Q: What does perturbation theory (r²SCAN) give for orthorhombic ordered Ga<sub>0.5</sub>Al<sub>0.5</sub>N in Pna2<sub>1</sub>, No. 33 (temperature: 600, bands: hse06, carriers: holes, doping: 19)?
A: The high-frequency dielectric constant used as input to AMSET is 4.8.

Task: estimate the r²SCAN result for orthorhombic Ca<sub>3</sub>Ir<sub>2</sub>Zn<sub>9</sub> in Immm, No. 71.
Answer: minimum Zn–Zn interatomic distance 2.51 Å, first-neighbor distance r(Ir–Zn) 2.60 Å, first-neighbor distance r(Ca–Zn) 2.97 Å and first-neighbor distance r(Ca–Ir) 3.02 Å

Task: estimate the r²SCAN+rVV10 result for triclinic (H<sub>3</sub>O)AsF<sub>6</sub> in P-1, No. 2.
Answer: calculated direct band gap 6.34 eV

Q: What does r²SCAN give for chalcopyrite InGaP2 in I-42d?
A: The maximum polar-mode LO frequency ω<sub>LO</sub> is 385 1/cm.
In the lab, Ga0.5In0.5P (R3m) shows a zone-centre LO phonon of 380 cm⁻¹ (film, GaP-like LO mode, spontaneously ordered alloy, approximate, Raman scattering).

Q: What does r²SCAN+U+rVV10 give for monoclinic Fe<sub>2</sub>IrBr<sub>8</sub> in Cm, No. 8?
A: The m<sub>e</sub>* (DOS) is 14 m_0, the electron effective density of states (Nc) at 300 K is 1.3e+21 cm^-3, the energy offset of the next same-spin conduction band is 0.14 eV, the effective hole mass is 4.5 m_0, the hole density-of-states effective mass is 4.3 m_0 and the hole effective density of states (Nv) at 300 K is 2.2e+20 cm^-3.

Q: What does PET-OMat-S (machine-learned potential) give for monoclinic Pd<sub>3</sub>Ag<sub>2</sub>Sn in P2/m, No. 10 (remark: without LO-TO splitting)?
A: The highest-frequency Γ mode without LO–TO splitting is 189 1/cm.

Task: estimate the PBEsol+U result for tetragonal AgZn<sub>2</sub>AlO<sub>4</sub> in I-42m, No. 121.
Answer: electron band mass 0.25 m_0

Task: estimate the HSE06 result for monoclinic La<sub>6</sub>SnSe<sub>3</sub>S<sub>2</sub> in C2/m, No. 12.
Answer: calculated E<sub>gap</sub> 0.00 eV

Q: What does r²SCAN give for orthorhombic ordered Sn<sub>0.25</sub>Si<sub>0.75</sub>O<sub>2</sub> in Immm, No. 71 (uniaxial strain ∥ [100]: -2.25%, transverse dimensions constant)?
A: The orientationally averaged effective hole mass (harmonic average) is 1.359 m_0, the E<sub>strain</sub> is 10.27 meV atom⁻¹ and the stress along the uniaxial loading direction (positive for tension) is -16.20 GPa.

Task: estimate the HSE06 result for tetragonal Ca<sub>3</sub>PN<sub>3</sub> in P4/mmm, No. 123.
Answer: minimum optical phonon frequency ω<sub>min</sub> at the Γ point (imaginary modes negative) -648.5 1/cm

Q: What does r²SCAN give for orthorhombic LaPtAlGe in Cmcm, No. 63?
A: The incompressibility is 104 GPa.

Task: estimate the r²SCAN + spin-orbit coupling result for hexagonal CdTe (remark: The undoped crystal's own electrons and holes change the coefficient by 10 μV/K or more up to 10¹⁸ per cm³ at 900 K, and the second set's often at heavier doping and lower temperature too. Those values hang on the gap, and on giving electrons and holes the same relaxation time. r2SCAN usually makes a gap too narrow. HSE06 gives these bands a gap of 1.32 eV).
Answer: ratio of electrical conductivity to relaxation time at 600 K without doping 0.00017 ×10¹⁸ per Ω m s and ratio of electrical conductivity to relaxation time at 900 K without doping 0.0084 ×10¹⁸ per Ω m s

Task: estimate the r²SCAN result for cubic NaPtCd<sub>2</sub> in Fm-3m, No. 225.
Answer: first-neighbor distance r(Na–Cd) 2.89 Å and first-neighbor distance r(Pt–Cd) 2.89 Å

Q: What does r²SCAN give for Mg3IrZn8 in R3m?
A: The incompressibility is 99 GPa.

Task: estimate the r²SCAN+U result for orthorhombic Cd(VO)<sub>2</sub>(PO<sub>4</sub>)<sub>2</sub> in Fdd2, No. 43.
Answer: incompressibility 131 GPa

Q: What does r²SCAN+rVV10 shifted to the HSE06 gap give for SnGeTe2 in Pnma?
A: The n<sub>∞</sub> is 3.90, the ε<sub>∞</sub> is 15.2, the refractive index at 589 nm is 4.94, the static electronic birefringence is 0.341, the Δn at 589 nm is 1.914 and the E<sub>onset</sub> (direct absorption, α = 1/μm) is 0.99 eV.

Task: estimate the r²SCAN result for monoclinic LiBaBO<sub>3</sub> in P2<sub>1</sub>/c, No. 14.
Answer: electron band mass 0.91 m_0

Task: estimate the r²SCAN result for tetragonal Pd<sub>9</sub>GaSn<sub>2</sub> in P4/mmm, No. 123.
Answer: imaginary part of the interband dielectric function at 0.5 eV 28, imaginary part of the interband dielectric function at 0.75 eV 27, imaginary part of the interband dielectric function at 1 eV 27, imaginary part of the interband dielectric function at 1.25 eV 43, imaginary part of the interband dielectric function at 1.5 eV 52 and imaginary part of the interband dielectric function at 2 eV 35

Task: estimate the r²SCAN+rVV10 result for K7NbP4 in Pmn21.
Answer: energy offset between the first and second valence bands 0.00 eV

Task: estimate the perturbation theory (r²SCAN) result for zinc-blende AlSb (temperature: 300, bands: hse06, carriers: electrons, doping: 19).
Answer: high-frequency dielectric constant used as input to AMSET 10.2

Q: What does r²SCAN give for orthorhombic Zr<sub>2</sub>P in Pnma, No. 62?
A: The imaginary part of the interband dielectric function at 0.5 eV is 49, the imaginary part of the interband dielectric function at 0.75 eV is 42, the imaginary part of the interband dielectric function at 1 eV is 37, the imaginary part of the interband dielectric function at 1.25 eV is 29, the imaginary part of the interband dielectric function at 1.5 eV is 26 and the imaginary part of the interband dielectric function at 2 eV is 20.

Task: estimate the r²SCAN+rVV10 and r²SCAN result for monoclinic ordered Zr<sub>0.5</sub>Ti<sub>0.5</sub>S<sub>3</sub> in Pm, No. 6.
Answer: maximum thickness-shear-mode (TSM) coupling coefficient k² 0.2 %, highest e<sub>31</sub>,f under substrate clamping 0.04 C/m2 and maximum piezoelectric energy-harvesting figure of merit (FOM) 0.03 GPa

Q: What does r²SCAN+rVV10 give for amorphous Si56Ca44 oxide (remark: a learned potential made the glass; this method failed its lab check; its conductivities tend to be low)?
A: The Allen–Feldman κ at 600 K is 0.896 W m-1 K-1.

Task: estimate the r²SCAN+rVV10 result for rhombohedral ordered Sr<sub>0.5</sub>Ca<sub>0.5</sub>Te in R-3m, No. 166.
Answer: one-dimensional rms displacement of Sr atoms at 0 K 0.045 Å, one-dimensional rms displacement of Ca atoms at 0 K 0.055 Å and one-dimensional rms displacement of Te atoms at 0 K 0.041 Å